{"compound": "Rb6Au2Br3Cl", "space_group": "C2/m", "method": "r²SCAN+rVV10", "energy separation ΔE to the next valence band [eV]": 0.00}
{"compound": "Ba4SrBr10", "space_group": "I4/m", "method": "r²SCAN+rVV10", "energy separation ΔE to the next valence band [eV]": 0.01}
{"compound": "CsBC2F8", "space_group": "P21/m, no. 11", "method": "r²SCAN", "energy separation ΔE to the next valence band [eV]": 0.00}
{"compound": "CsHg2AlSe4", "space_group": "I222, no. 23", "method": "r²SCAN+rVV10", "energy separation ΔE to the next valence band [eV]": 0.06}
{"compound": "Tl2YScS4", "space_group": "P2/m, no. 10", "method": "r²SCAN+rVV10", "energy separation ΔE to the next valence band [eV]": 0.94}
{"compound": "NaBe2(BO3)F2", "space_group": "C2, no. 5", "method": "r²SCAN", "energy separation ΔE to the next valence band [eV]": 0.00}
{"compound": "CaGaSbO5", "space_group": "C2/c, no. 15", "method": "r²SCAN", "energy separation ΔE to the next valence band [eV]": 0.22}
{"compound": "TlNdP2S7", "space_group": "P21/c, no. 14", "method": "r²SCAN+rVV10", "energy separation ΔE to the next valence band [eV]": 0.07}
{"compound": "Li2Cd2TeO6", "space_group": "C2/m, no. 12", "method": "r²SCAN", "energy separation ΔE to the next valence band [eV]": 0.24}
{"compound": "Na2ErYSe4", "space_group": "P2/m, no. 10", "method": "r²SCAN+rVV10", "energy separation ΔE to the next valence band [eV]": 0.00}
{"compound": "ScTiTaO6", "space_group": "P42nm, no. 102", "method": "r²SCAN", "energy separation ΔE to the next valence band [eV]": 0.24}
{"compound": "ZnWO4", "space_group": "P21/c, no. 14", "method": "r²SCAN", "energy separation ΔE to the next valence band [eV]": 0.52}
{"compound": "half-Heusler YAuSn", "method": "r²SCAN", "energy separation ΔE to the next valence band [eV]": 0.00}
{"compound": "Tl5I4Br", "space_group": "Immm", "method": "r²SCAN+rVV10", "energy separation ΔE to the next valence band [eV]": 0.06}
{"compound": "C16H9N3O2S2", "space_group": "P21, no. 4", "method": "r²SCAN+rVV10", "energy separation ΔE to the next valence band [eV]": 0.15}
{"compound": "Sr3Ga2As4", "space_group": "C2/c", "method": "r²SCAN+rVV10", "energy separation ΔE to the next valence band [eV]": 0.38}